* Ag3Mg2PtO6 [C2/m]: r2SCAN meta-GGA calculated electronic band gap Eg with SOC included 0.00 eV
* BaCaSb4 [Pm]: HSE06 hybrid DFT calculated electronic band gap Eg with SOC included 0.00 eV
* NiSnTe [Pca21]: HSE06 hybrid DFT calculated electronic band gap Eg with SOC included 0.00 eV
* ScCuSn [P-62m]: HSE06 hybrid DFT calculated electronic band gap Eg with SOC included 0.00 eV
* K2RuOs3O12 [C2]: r2SCAN meta-GGA calculated electronic band gap Eg with SOC included 0.00 eV
* HfGaSi [Cmcm]: r2SCAN meta-GGA calculated electronic band gap Eg with SOC included 0.00 eV
* Ce2Sm2C2I2Br3 [C2/m]: r2SCAN+rVV10 (remark: 4f levels left out) calculated electronic band gap Eg with SOC included 0.00 eV
* HfNiRhGa [F-43m]: r2SCAN meta-GGA calculated electronic band gap Eg with SOC included 0.00 eV
* Ni2BiTe [P-6m2]: r2SCAN meta-GGA calculated electronic band gap Eg with SOC included 0.00 eV
* TaCoRhCu [Pmmm]: r2SCAN meta-GGA calculated electronic band gap Eg with SOC included 0.00 eV
* W3Ir2N [P4132]: r2SCAN meta-GGA calculated electronic band gap Eg with SOC included 0.00 eV
* Ba5Nb2Ta2O15 [P-3m1], disordered solid solution: HSE06 hybrid DFT calculated electronic band gap Eg with SOC included 4.22 eV, calculated minimum direct band gap 4.27 eV, calculated band gap bowing parameter 0.40 eV, band gap bowing with SOC 0.28 eV
* HfZrMnRh [F-43m]: r2SCAN meta-GGA calculated electronic band gap Eg with SOC included 0.00 eV
* CuxAg1−xInTe2 (x = 0.75) [I-42d], disordered solid solution: HSE06 hybrid DFT calculated electronic band gap Eg with SOC included 0.82 eV, calculated band gap bowing parameter 0.06 eV
* TiTaB4 [I-4m2]: r2SCAN meta-GGA calculated electronic band gap Eg with SOC included 0.00 eV
* Ba2SnSbTe5 [Cmc21]: HSE06 hybrid DFT calculated electronic band gap Eg with SOC included 0.00 eV